rubidium barium iridium oxide (Rb$_2$BaIrO$_5$) in Immm, orthorhombic was studied in r²SCAN, where its total magnetic moment per atom equals 0.00 μB/atom. Zr2Pd2GaBi in I-42d was studied in r²SCAN, where its effective LO phonon energy ħω_LO equals 25 meV. As substituting for Se (next to 1 Cu, 2 Mn and 1 Rh) in CuMnRhSe4 in Imma (1 in 16) was studied in HSE (remark: not the ground state; doubtful: it includes the strain energy of another functional's geometry), where its substitution energy E$_{sub}$ equals 1.00 eV. Within r²SCAN, PtAuSn$_2$ intermetallic in Pmmn, orthorhombic is found to have an interband ε$_2$ at 0.5 eV of 59, an interband ε$_2$ at 0.75 eV of 45, an interband ε$_2$ at 1 eV of 29, an interband ε$_2$ at 1.25 eV of 27, an interband ε$_2$ at 1.5 eV of 27 and an interband ε$_2$ at 2 eV of 23. La$_3$PdAu$_2$ intermetallic in Cmmm, orthorhombic was studied in r²SCAN, where its CIELAB lightness equals 79, its a* value equals -7, its CIELAB b* (+ yellow, − blue) equals 13 and its metric chroma C*$_{ab}$ equals 15. Within r²SCAN, the (001) face of NbPd$_3$Zn$_2$ intermetallic in P4/mmm, tetragonal (terminated by a half-occupied layer of Zn, with Pd and Zn beneath and, on the other side, terminated by a half-occupied layer of Zn, with Pd and Nb beneath) is found to have a γ$_{avg}$ of 1.72 J m-2 and an average isotropic surface stress (positive = tensile) of 0.7 N/m. BaAl2AgSi in I4mm was studied in WC, where its density of states N(E) averaged over approximately E$_F$ ± 0.2 eV equals 0.302 states/eV per atom. Ba$_3$Ag$_2$In$_3$ intermetallic in C2/m, monoclinic was studied in r²SCAN, where its mean Bader atomic volume of barium equals 31.3 Å3, its mean Bader atomic volume of silver equals 27.6 Å3 and its mean Bader atomic volume of indium equals 40.7 Å3. Within r2SCAN+U+rVV10, Zn2Ni3O8 in P63mc is found to have a total magnetic moment per atom of 0.00 μB/atom. CdGa$_4$Sb$_4$Se in R3m, rhombohedral was studied in HSE, where its cell volume per atom equals 29.0 Å³/atom. Within r2SCAN+rVV10, chromium niobium telluride (CrNbTe$_5$) in P2$_1$/m, monoclinic is found to have a density of electronic states at ε$_F$ of 0.16 per eV per atom. Within r²SCAN, Sm2ZrS5 in Pnma is found to have a G-modulus of 46.7 GPa, a Young's modulus E of 119 GPa, a Poisson's ratio of 0.27, a theoretical density of 5.43 g/cm^3, an incompressibility K of 86.5 GPa and an elastic anisotropy index Aᵁ of 0.16. Within r2SCAN + SOC, p-type conduction in BaCl$_2$·2H$_2$O in P2$_1$/c, monoclinic (remark: The holes are so heavy that they may hop rather than move in bands, which the calculation assumes) is found to have an absolute Seebeck coefficient S(T = 600 K) at doping level N = 1e+18 cm⁻³ of 778 μV K⁻¹, an absolute Seebeck coefficient S(T = 600 K) at doping level N = 1e+19 cm⁻³ of 580 μV K⁻¹, an absolute Seebeck coefficient S(T = 600 K) at doping level N = 1e+20 cm⁻³ of 382 μV K⁻¹ and an absolute Seebeck coefficient S(T = 600 K) at doping level N = 1e+21 cm⁻³ of 192 μV K⁻¹. Within HSE06 + SOC, conduction-band electrons in Ba$_2$InO$_3$Cl in P4/nmm, tetragonal is found to have a peak relaxation-time-normalized power factor at 300 K of 2.7 ×10¹⁰ W/(m K² s), a peak relaxation-time-normalized power factor at 600 K of 8.3 ×10¹⁰ W/(m K² s) and a peak relaxation-time-normalized power factor at 900 K of 16 ×10¹⁰ W/(m K² s). Within r²SCAN, rubidium sodium rhodium hydride (RbNa$_2$RhH$_6$) in P-3m1, trigonal is found to have a cell volume per atom of 17.0 Å³/atom. Within r²SCAN, ScPtGe in Pnma is found to have a ⟨ε$_2$^inter⟩ (800–2500 nm) of 23. Pt$_3$Sn(111)/quartz-structured silica(0001) was studied in r2SCAN+rVV10 with HSE06 band edges, where its n-type barrier height equals 2.94 eV. Hf on Zr's site next to Mg on Zr's site in monoclinic ZrO2 in P21/c was studied in HSE, where its metastable ε(0/-1) − E$_v$ equals 1.69 eV, its metastable E$_c$ − ε(0/-1) equals 3.52 eV, its metastable ε(-1/-2) − E$_v$ equals 0.99 eV and its metastable E$_c$ − ε(-1/-2) equals 4.21 eV. Within SCAN+rVV10, cubic PbZrO$_3$ is found to have a calculated band-gap energy of 2.66 eV. SrLa$_2$O$_2$F$_4$ in I4/mmm, tetragonal was studied in r²SCAN, where its lowest q = 0 optical phonon frequency ν$_{opt}$ (minus sign if imaginary) equals 32.53 cm-1. Ra$_2$LuO$_3$Cl in P4/nmm, tetragonal was studied in r²SCAN, where its energy separation between the two highest valence bands equals 0.00 eV. Within r²SCAN, Mg14SnSi in P-6m2 is found to have an interstitial electron count per f.u. of 8.10. lanthanum ruthenium aluminum boride (LaRu$_2$Al$_2$B) in P4/mmm, tetragonal was studied in r²SCAN, where its calculated band-gap energy equals 0.00 eV. Within TASK, Li$_2$BrClF$_8$ in P-4, tetragonal (remark: doubtful) is found to have a hole effective mass (harmonic mean over directions) of 6.112 m_0.